Simulation summary

- In2CrSbO8 (Cmmm): r2SCAN+U abs(m_spin) on Cr (SOC) 1.08 Bohr magnetons